Q: What does r2SCAN meta-GGA give for CoFe2Se2S [Pmmn]?
A: The crystal density is 4.78 g cm⁻³, the formation energy with respect to competing phases is 24 meV atom⁻¹ and the cohesive energy of the solid is 4.10 eV atom⁻¹.